DFT results

Ba2AmHfO6 (P4/mmm) by DFT-r2SCAN -> net magnetization 0.00 μB/atom